First-principles data

CuMg₃Ba [Pm-3m] by DFT (r2SCAN) → volume dependence of the magnetic moment, ∂ln m/∂ln V 0.38, modulus of hydrostatic compression 32.8 GPa
ZrFeMnGe₂ [I-4m2], at 1.5 GPa by mTASK → near-Fermi-level density of states (DOS, window half-width ≈ 0.2 eV) 0.358 states/eV per atom, electron spin polarization in an energy window around E_F -30.25 %, maximum local spin moment 3.508 μ_B